Simulation summary

formula  symmetry  theory  shear modulus [GPa]  Young's modulus [GPa]  Poisson ratio  density [g/cm³]  hydrostatic bulk modulus [GPa]  universal anisotropy index
VSiP  C2/m  r²SCAN  179  403  0.13  4.97  179  0.07